Compound  Space group  Theory  Remark  Result
monoclinic Sc$_6$N$_3$S$_2$O  C2/m  vdW-DF3-opt2  -  volume of the unit cell (Z = 2) 316.4 Å³; volume per atom 13.19 Å³
tetragonal Pt$_8$Ag  I4/mmm  DFT-PBEsol  -  volume of the conventional unit cell 272.7 Å³; number of formula units Z 2; volume per atom 15.15 Å³
tetragonal Pb$_2$Cd$_2$S$_3$Te  P4mm  MACE-MPA-0 (machine-learned potential)  -  conventional cell volume 221.8 Å³; number of atoms in the cell 8
tetragonal GeTe  I4/mmm  rVV10  -  cell volume V (8 atoms) 233.6 Å³
tetragonal BeMg$_3$S$_4$  I$\bar{4}$2m  PET-OMAD-S (machine-learned potential)  -  volume of the conventional unit cell 322.3 Å³; number of atoms in the cell 16
tetragonal Li$_2$ScAlO$_4$  I$\bar{4}$2m  DFT (LDA)  -  volume of the conventional unit cell (Z = 2) 169.8 Å³
Ba2CaHfZr2O9  Amm2  SevenNet-l3i5 (machine-learned potential)  -  cell volume 448.4 Å³; number of atoms in the cell 30; volume per atom 14.95 Å³
tetragonal Cd$_2$ZnS$_3$  I$\bar{4}$m2  PET-OMAD-S+D3(BJ) (machine-learned potential)  -  unit cell volume 265.5 Å³; number of atoms in the cell 12
Na2Tm2US6  #12  DFT-r2SCAN  -  unit cell volume (22 atoms) 538.8 Å³
trigonal ordered InP$_{0.5}$Sb$_{0.5}$  P$\bar{3}$m1  DFT-r2SCAN  -  cell volume V (12 atoms) 292.6 Å³; volume per atom 24.38 Å³
monoclinic Pd$_5$S$_2$  C2/c  DFT-r2SCAN  -  cell volume 426.7 Å³; number of formula units Z 4
Pd2CoNiO4  P2/m  PET-OMat-S (machine-learned potential)  -  conventional cell volume 87.34 Å³; number of atoms in the cell 8
Al4SbN3  Cm  DFT-r2SCAN  -  conventional cell volume 237.6 Å³; number of formula units Z 2
TlLaInCuCl6  R3  DFT-PBEsol  -  cell volume (hexagonal axes) 844.8 Å³; number of atoms in the cell 30; volume per atom 28.16 Å³
trigonal Ga$_5$BN$_4$P$_2$  P3m1  DFT-r2SCAN  -  unit cell volume 154.1 Å³; number of formula units Z 1
monoclinic Au$_4$In$_3$Sb  P2/c  DFT-PBEsol  doubtful: it relaxed to a cell whose proportions differ from the given one's by over 8%  unit cell volume 339.9 Å³; number of atoms in the cell 16
GaAl3As3Sb  Pmm2  GFN1-xTB (tight binding)  -  conventional cell volume 185.2 Å³; number of formula units Z 1; volume per atom 23.15 Å³
tetragonal Ir$_4$Zn  I4/m  DFT-r2SCAN  -  unit cell volume 140.4 Å³; number of atoms in the cell 10
tetragonal Ta$_2$O$_3$F$_4$  P4/m  DFT-HSE06  -  unit cell volume 304.4 Å³; number of formula units Z 2
In3B3P5As  P3m1  DFT-PBE  -  unit cell volume 226.4 Å³; number of formula units Z 1
BaIrF6  R-3m  DFT-PBEsol  -  unit-cell volume (hexagonal axes, 24 atoms) 347.5 Å³; volume per atom 14.48 Å³
orthorhombic NbTaSi$_2$  Pmmm  DFT (LDA)  -  volume of the unit cell 60.79 Å³; number of formula units Z 1; volume per atom 15.20 Å³
hexagonal MnAl$_2$Si  P6$_3$/mmc  DFT-PBEsol  -  cell volume V 108.4 Å³; number of atoms in the cell 8
TiCu2  P6/mmm  DFT-PBEsol  -  volume of the conventional unit cell (Z = 1) 38.29 Å³
monoclinic Sr$_3$Ca$_5$As$_4$  C2  r2SCAN+D4  -  conventional cell volume 699.7 Å³; number of formula units Z 2
InGa3N4  Pmm2  MS-B86bl  -  conventional cell volume 100.0 Å³; number of formula units Z 1; volume per atom 12.50 Å³
YAlTaNbO8  P2  DFT-PBE  -  unit-cell volume 141.1 Å³; number of atoms in the cell 12
Ba2Ti3TaAs4O2  Cmmm  DFT-r2SCAN  -  conventional cell volume 491.0 Å³; number of atoms in the cell 24; volume per atom 20.46 Å³
rhombohedral HfTi$_2$C$_2$  R$\bar{3}$m  DFT-r2SCAN  -  unit cell volume (hexagonal axes, 15 atoms) 197.2 Å³
rock-salt LiF  -  PET-OMATPES (a learned potential that was trained on r2SCAN), at its own relaxed structure and not DFT's  -  conventional cell volume 62.56 Å³; number of formula units Z 4
monoclinic Ni$_7$PtGa$_{16}$S$_{32}$  C2/m  r2SCAN+rVV10  -  unit cell volume 2186 Å³; number of atoms in the cell 112
monoclinic CaNp(PO$_4$)$_2$  C2  DFT-r2SCAN  -  unit cell volume 301.7 Å³; number of formula units Z 2; volume per atom 12.57 Å³